- tetragonal FeRhGa₂ in P4/mmm: r2SCAN magnitude of the Ga quadrupole coupling constant 10.3 MHz, highest Ga NQR frequency 5.14 MHz
- trigonal CaMgAu₂Zn₂ in P3̄m1: r2SCAN magnitude of the Mg quadrupole coupling constant 1.91 MHz, highest Mg NQR frequency 0.574 MHz, principal EFG component Vzz at the Zn site 6.93 ×10²¹ V/m², η of the EFG at Zn 0.00, magnitude of the Zn quadrupole coupling constant 20.4 MHz, highest Zn NQR frequency 6.13 MHz
- C8H10N4NiO6S2 in P-1: r2SCAN+rVV10 magnitude of the S quadrupole coupling constant 34.6 MHz, highest S NQR frequency 17.7 MHz
- Mn2VSe4 in C2/m: r2SCAN magnitude of the V quadrupole coupling constant 2.32 MHz, highest V NQR frequency 0.478 MHz
- Rb2TcBr6 in Fm-3m: r2SCAN+rVV10 magnitude of the Tc quadrupole coupling constant 0.069 MHz, highest Tc NQR frequency 0.011 MHz, principal EFG component Vzz at the Br site 31.3 ×10²¹ V/m², η of the EFG at Br 0.01, magnitude of the Br quadrupole coupling constant 233 MHz, highest Br NQR frequency 117 MHz
- Cu6InO8 in Fm-3m: r2SCAN magnitude of the In quadrupole coupling constant 26.9 MHz, highest In NQR frequency 4.48 MHz, principal EFG component Vzz at the O site -9.31 ×10²¹ V/m², η of the EFG at O 0.20, magnitude of the O quadrupole coupling constant 5.76 MHz, highest O NQR frequency 1.72 MHz
- trigonal SrMgPd₂Zn₂ in P3̄m1: r2SCAN magnitude of the Mg quadrupole coupling constant 4.19 MHz, highest Mg NQR frequency 1.26 MHz, principal EFG component Vzz at the Pd site 2.16 ×10²¹ V/m², η of the EFG at Pd 0.00, magnitude of the Pd quadrupole coupling constant 34.4 MHz, highest Pd NQR frequency 10.3 MHz
- hexagonal Y₃GaN₂ in P6₃/mmc: r2SCAN magnitude of the N quadrupole coupling constant 0.103 MHz, highest N NQR frequency 0.077 MHz
- CsGd(SeO4)2 in P-3: r2SCAN magnitude of the Gd quadrupole coupling constant 182 MHz, highest Gd NQR frequency 91.0 MHz, principal EFG component Vzz at the Se site -6.22 ×10²¹ V/m², η of the EFG at Se 0.00
- KZnPuS3 in Cmcm: r2SCAN+rVV10 magnitude of the Zn quadrupole coupling constant 13.8 MHz, highest Zn NQR frequency 4.11 MHz
- monoclinic LiGd(CO₃)₂ in C2/c: r2SCAN magnitude of the Gd quadrupole coupling constant 235 MHz, highest Gd NQR frequency 133 MHz, principal EFG component Vzz at the C site 3.07 ×10²¹ V/m², η of the EFG at C 0.04
- monoclinic Th₂IrI₂ in C2/m: r2SCAN+rVV10 magnitude of the I quadrupole coupling constant 53.7 MHz, highest I NQR frequency 15.7 MHz
- LiCu6Al in P-6m2: r2SCAN magnitude of the Al quadrupole coupling constant 0.728 MHz, highest Al NQR frequency 0.218 MHz
- monoclinic La₂Co₂Al in C2/c: r2SCAN magnitude of the Co quadrupole coupling constant 7.99 MHz, highest Co NQR frequency 1.61 MHz, principal EFG component Vzz at the Al site -1.72 ×10²¹ V/m², η of the EFG at Al 0.22, magnitude of the Al quadrupole coupling constant 6.08 MHz, highest Al NQR frequency 1.81 MHz
- orthorhombic Ag₂PO₄ in Fddd: r2SCAN magnitude of the O quadrupole coupling constant 4.72 MHz, highest O NQR frequency 1.27 MHz
- monoclinic MgVSiO₅ in Cc: r2SCAN+U magnitude of the V quadrupole coupling constant 7.29 MHz, highest V NQR frequency 1.53 MHz, principal EFG component Vzz at the Si site 1.55 ×10²¹ V/m², η of the EFG at Si 0.39
- CaPd2Zn2 in I4/mmm: r2SCAN magnitude of the Pd quadrupole coupling constant 101 MHz, highest Pd NQR frequency 30.3 MHz, principal EFG component Vzz at the Zn site -2.72 ×10²¹ V/m², η of the EFG at Zn 0.00, magnitude of the Zn quadrupole coupling constant 8.03 MHz, highest Zn NQR frequency 2.41 MHz
- triclinic C₁₈H₁₂Cl₂N₂O₄ in P1̄: r2SCAN+rVV10 magnitude of the Cl quadrupole coupling constant 67.5 MHz, highest Cl NQR frequency 33.8 MHz
- orthorhombic CsGd₂Ag₃Se₅ in Cmcm: r2SCAN+rVV10 magnitude of the Gd quadrupole coupling constant 144 MHz, highest Gd NQR frequency 81.9 MHz
- tetragonal ordered Zr₀.₅Ti₀.₅Ga in P4/mmm: r2SCAN magnitude of the Ti quadrupole coupling constant 12.9 MHz, highest Ti NQR frequency 2.74 MHz, principal EFG component Vzz at the Ga site -9.55 ×10²¹ V/m², η of the EFG at Ga 0.20, magnitude of the Ga quadrupole coupling constant 39.5 MHz, highest Ga NQR frequency 19.9 MHz
- monoclinic SrVSi₂O₆ in C2/c: r2SCAN+U magnitude of the V quadrupole coupling constant 0.961 MHz, highest V NQR frequency 0.205 MHz, principal EFG component Vzz at the Si site -4.79 ×10²¹ V/m², η of the EFG at Si 0.48
- tetragonal CsRbSrF₄ in I4mm: r2SCAN magnitude of the Rb quadrupole coupling constant 11.6 MHz, highest Rb NQR frequency 5.81 MHz, principal EFG component Vzz at the Sr site -0.012 ×10²¹ V/m², η of the EFG at Sr 0.00, magnitude of the Sr quadrupole coupling constant 0.088 MHz, highest Sr NQR frequency 0.015 MHz
- cubic CuAlCr₄Te₈ in F4̄3m: r2SCAN+rVV10 magnitude of the Al quadrupole coupling constant 0.022 MHz, highest Al NQR frequency 0.007 MHz, principal EFG component Vzz at the Cr site -0.76 ×10²¹ V/m², η of the EFG at Cr 0.21, magnitude of the Cr quadrupole coupling constant 2.75 MHz, highest Cr NQR frequency 1.39 MHz
- orthorhombic CaBi₂TaO₈ in Cmmm: r2SCAN magnitude of the Bi quadrupole coupling constant 174 MHz, highest Bi NQR frequency 28.5 MHz, principal EFG component Vzz at the Ta site 24.2 ×10²¹ V/m², η of the EFG at Ta 0.37, magnitude of the Ta quadrupole coupling constant 1853 MHz, highest Ta NQR frequency 392 MHz